At the r2SCAN level, Y2Rh3CuGe4 (P-4m2) shows an absorption of a small sphere in water (400 to 700 nm) of 25 μm²/μm³ and an absorption of a small sphere in water (700 to 1350 nm) of 5.6 μm²/μm³.

At the r2SCAN level, K3CaHg2F9 (P-3m1) shows an energy above hull of 54 meV/atom, a cohesive energy of 3.54 eV/atom, a density of 4.46 g/cm³ and a formation energy with spin-orbit coupling of -2.637 eV/atom.

At the r2SCAN level, Sc6NiAg2 (Amm2) shows a magnetic moment of 0.31 μB per atom.

According to r2SCAN, NbPd14In (P4/mmm) has a mean Bader charge (Nb) of 1.58 e, a mean Bader charge (Pd) of -0.18 e and a mean Bader charge (In) of 0.90 e.